According to r2SCAN, ErPdSn (P-62m) has a N(E_F) with SOC of 0.33 per eV per atom.
According to r2SCAN+U, monoclinic Ag3FeBr2F6 (C2, monoclinic) has a net spin moment of 0.25 μ_B/atom.
According to GFN1-xTB (tight binding), rock-salt GaN (Fm-3m) (+4.5% biaxial strain in the (110) plane) has a lowest zone-centre optic mode frequency (negative when imaginary) of -164.4 1/cm.
According to r2SCAN with HSE06 band edges, Tb on Cd's site in CdSiAsP (Cc) (in the growth that favours it most) has a formation energy for E_F in the middle of the band gap of 1.87 eV.
According to PBEsol, RuIrCu (P4/nmm) has a bulk modulus B of 272 GPa.
According to r2SCAN+D3(BJ), Mo substituting for Nb in NbVO5 (C2/m) (1 in 6) has a substitution energy E_sub of 2.75 eV.
According to r2SCAN+rVV10, the monoclinic AgSn2Sb3(11-1) surface (Cc, monoclinic) (outermost layer Sb, subsurface Sb and AgSn) has an E_vac − E_F of 4.50 eV.
At the SG4 level, cubic FrCdCl3 (Pm-3m, cubic) (+2.25% shear strain between [110] and [001]) shows a lowest zone-centre optic mode frequency (negative when imaginary) of 43.38 1/cm, an average high-frequency dielectric constant of 3.641 and a mean long-wavelength refractive index of 1.908.
According to PBEsol, Al3P2As (Pmm2) has an electron effective mass m* of 0.30 m₀.
At the r2SCAN level, rhombohedral Sc4Ni2PtAu (R-3m, rhombohedral) shows a wavelength of the dip in R(λ) of 440 nm and a reflectance at the dip of 31 %.
According to r2SCAN+U, RaCoO3 (P63/mmc) has a density of states effective mass for electrons of 21 m₀, a N_C (300 K) of 2.4e+21 cm⁻³, an energy difference from the first conduction band to the next with the same spin of 0.00 eV, a hole effective mass m_h* of 2.2 m₀, a m_h* (DOS) of 2.7 m₀ and a N_v at 300 K of 1.1e+20 cm⁻³.
At the HSE06 level, monoclinic K2TlTeS (P21/m, monoclinic) shows a calculated band gap E_g of 0.00 eV.